Within r²SCAN, La3Ni4Ge2 (P-62m, #189) is found to have a net spin moment of 0.00 μB per atom.

Within HSE, NaHf2N3 (Cmcm, #63) is found to have a net spin moment of 0.00 μB per atom.

LiPb2GdS4 (I4/mmm, #139) was studied in r²SCAN, where its net spin moment equals 0.00 μB per atom.

Within GGA-PBE, thorium monotelluride (Fm-3m, #225) is found to have a net spin moment of 0.00 μB per atom.

Within r2SCAN+rVV10, LiScBr4 (P2, #3) is found to have a net spin moment of 0.00 μB per atom.

KSi2(NH)(NH2)N2 (P21) was studied in r2SCAN+rVV10, where its net spin moment equals 0.00 μB per atom.

Within GGA-PBE, CeNiSn (Pnma, #62) is found to have a net spin moment of 0.00 μB per atom.

beryllium difluoride (Cc, #9) was studied in r2SCAN+rVV10, where its net spin moment equals 0.00 μB per atom.